formula & space group & case & theory & remark & result \\
\hline
Ba2AgGe3 & Fmmm & - & r2SCAN meta-GGA & - & CIE L* 72; a* -2; color parameter b* 5; C* (CIELAB color) 5 \\
ZnCo2O4 & Fd-3m & temperature: 300 & Boltzmann equation in PBEsol & - & mean κ$_{L}$ at room temperature (BTE, PBEsol) 49.94 W/(m K); smallest eigenvalue of κ$_{lat}$ (PBEsol, phonon BTE, T = 300 K) 49.94 W/(m K); ratio of κ$_{ph}$ in the most conductive direction to that in the least conductive (300 K, Boltzmann equation, PBEsol) 1.00; average phonon linewidth-to-frequency ratio at room temperature from the Boltzmann transport equation with PBEsol 0.35 %; relative contribution of phonon coherences to the lattice thermal conductivity at room temperature (BTE, PBEsol) 1.23 % \\
Zn$_{2}$Pt$_{9}$Sb & P4/mmm, no. 123 & - & r2SCAN meta-GGA & - & g(E$_{F}$) 0.59 per eV per atom \\
Sn$_{2}$AuSb$_{3}$ & Cm, no. 8 & - & r2SCAN meta-GGA & doubtful: it includes the strain energy of another functional's geometry & heat of formation 0.01 eV per atom \\
Pt$_{12}$NbSc$_{3}$ & P4/mmm, no. 123 & - & r2SCAN meta-GGA & - & mean atomic volume 15.7 Å^3/atom \\
Cs3Sm3ZrS8 & R-3m & - & HSE06 hybrid DFT & 4f levels left out & theoretical smallest direct band-gap energy E$_{g}$,dir 2.65 eV \\
In$_{5}$YLa$_{4}$ & P4/mmm, no. 123 & - & r2SCAN meta-GGA & - & CIE L* 82; a* -2; color parameter b* 1; C* (CIELAB color) 2 \\
α-oxygen (O) & - & under 4.5 GPa pressure & mTASK & - & maximum local spin moment 0.849 μ_B \\
ReRb$_{2}$Br$_{5}$F & I4mm, no. 107 & - & HSE06 hybrid DFT & - & theoretical band-gap energy 2.74 eV \\
ordered ZnGe$_{0.5}$Si$_{0.5}$P$_{2}$ & I$\bar{4}$, no. 82 & point defect $\mathrm{V_{P}}$ & r2SCAN with HSE06 band edges & - & zero-phonon energy for electron capture at a centre of charge +1 1.17 eV; Franck–Condon shift for electron capture at charge +1 0.20 eV; average phonon energy for electron capture in charge state +1 33 meV; lower limit of the Huang-Rhys parameter for electron capture at q = +1 6.1; classical NMP barrier (e⁻ capture, initial charge state +1) 1.16 eV; E$_{em}$ (radiative e⁻ capture, initial charge +1) 0.97 eV \\
CuNiRhF6 & P42nm & - & r2SCAN+U & - & E_above_hull 100 meV per atom; D$_{calc}$ 5.30 g cm⁻³ \\
ordered Sn$_{0.625}$Si$_{0.375}$ & P$\bar{4}$m2, no. 115 & - & MS2 & - & theoretical band-gap energy 0.00 eV \\
Cmcm HfSi$_{2}$(010)/Pmn2$_{1}$ WTe$_{2}$(001) & - & - & r2SCAN+rVV10 & - & work of separation W$_{sep}$ 0.92 J/m^2; shortest distance across the interface 2.74 Å; work function of the film minus that of the substrate -0.15 eV \\
Rh$_{5}$Mg$_{4}$Ge & P4/mmm, no. 123 & - & r2SCAN meta-GGA & - & imaginary part of the interband dielectric function at 3 eV 9.2; imaginary part of the interband dielectric function at 5 eV 6.8 \\
GaCo$_{2}$Ti$_{2}$ & Immm, no. 71 & - & r2SCAN meta-GGA & - & N_3d(E$_{F}$) of Ti in states/(eV·Ti atom) 0.68; N_3d(E$_{F}$) of Co in states/(eV·Co atom) 0.51; N_4s(E$_{F}$) of Ga in states/(eV·Ga atom) 0.025; N_4p(E$_{F}$) of Ga in states/(eV·Ga atom) 0.27 \\
FrKMnCl4 & P21/m & - & r2SCAN+U+rVV10 & - & E_above_hull 52 meV per atom; D$_{calc}$ 3.51 g cm⁻³; DFT+SOC formation energy -1.983 eV per atom \\
AgBiCr2O8 & I-4 & interstitial Cr & r2SCAN with HSE06 band edges & further charges may be stable; By its imaginary polar vibration the perfect crystal would distort at 0 K, and these numbers are for the undistorted form & ZPL energy for hole capture by the +2 charge state 1.35 eV; relaxation energy for hole capture in charge state +2 0.65 eV; mean phonon energy of the q → q + 1 hole-capture transition with q = +2 51 meV; lower bound to the Huang-Rhys S factor for hole capture at a centre in charge state +2 12.7 \\
ordered Mg$_{0.5}$Zn$_{0.5}$S (100) surface & Pna2$_{1}$, no. 33 & MgZnS$_{2}$-terminated, with MgZnS$_{2}$ beneath & r2SCAN meta-GGA & - & Δz of surface S (positive away from the slab center) 0.12 Å; Δz of surface Zn (positive away from the slab center) -0.55 Å; Δz of surface Mg (positive away from the slab center) -0.40 Å \\
In$_{9}$Cu$_{4}$Ca$_{11}$ (230) surface & Cmmm, no. 65 & - & r2SCAN+rVV10 & - & γ$_{surf}$ 1.01 J/m^2 \\
PbTe & P63/mmc & +2% uniaxial strain along [0001] & HSE06 hybrid DFT & - & mean transverse strain ε$_{trans}$ -0.740 % \\
Ta3W & Fm-3m & on the lattice of V3W & PET-OMat-S (machine-learned potential) & - & lowest optical phonon frequency at Γ (imaginary shown as negative) 202.1 cm-1 \\
Fm$\bar{3}$m Au(100)/Pnma LaYO$_{3}$(100) & - & - & r2SCAN+rVV10 & - & shortest distance across the interface 2.28 Å; interfacial dipole energy 1.36 eV \\
CdPd$_{7}$ & Fm$\bar{3}$m, no. 225 & - & GFN1-xTB (tight binding) & - & aggregate compressional wave velocity V$_{P}$ 3.668 km/s; isotropic aggregate V$_{S}$ 1.341 km/s; Debye temperature from elastic constants 180.1 K \\
PbRbCs$_{2}$Br$_{5}$ & Immm, no. 71 & - & HSE06 hybrid DFT & - & theoretical band-gap energy 3.37 eV \\
Zn3GaB6PO12 & R3m & - & r2SCAN meta-GGA & - & averaged LO-phonon energy E$_{LO}$ 85 meV \\
Ba$_{5}$P$_{2}$OS & Cmc2$_{1}$, no. 36 & - & r2SCAN+rVV10 & - & rate of change of the band gap with pressure -30.4 meV/GPa; theoretical band gap volume deformation potential 1.03 eV; theoretical a$_{V}$ (lowest direct gap) 1.03 eV; bulk modulus of elasticity 34.0 GPa \\
TiSi$_{5}$Mo$_{2}$Ru$_{4}$ & I4/mmm, no. 139 & - & HSE06 hybrid DFT & - & DOS near E$_{F}$ (about ±0.4 eV) 0.394 states/eV per atom \\
NaSe2 & I-42d & - & r2SCAN+rVV10 & - & incompressibility 23 GPa \\
Ba$_{5}$B$_{4}$O$_{10}$F$_{2}$ & C2/c, no. 15 & - & r2SCAN meta-GGA & - & highest phonon frequency ω$_{max}$ 1430 cm-1; highest LO phonon frequency at Γ 1430 cm-1; arithmetic mean of the phonon frequencies 429 cm-1; Debye temperature Θ$_{D}$ based on the mean phonon frequency ⟨ω⟩ 824 K; largest phonon band gap 130 cm-1; zero-point energy (ZPE) 79.9 meV per atom \\
Mo6Ni7 & R-3m & +3% uniaxial strain along [1-100], other dimensions held & DFT (PBEsol) & - & DOS near E$_{F}$ (about ±0.4 eV) 1.229 states/eV per atom; strain energy per atom 12.70 meV per atom; applied uniaxial stress (σ > 0 for tension) 10.88 GPa \\
VO (101) surface & Pmmn, no. 59 & on: cation & r2SCAN+U & - & CO adsorption energy at a metal or metalloid cation site -1.21 eV; H$_{2}$O adsorption energy at a metal or metalloid cation site -0.69 eV; adsorption energy difference (CO minus H$_{2}$O) at a metal or metalloid cation site -0.52 eV \\
Sn$_{4}$AuIr & P4/mmm, no. 123 & - & HSE06 hybrid DFT & without LO-TO splitting & highest optical phonon frequency at Γ 180 cm-1 \\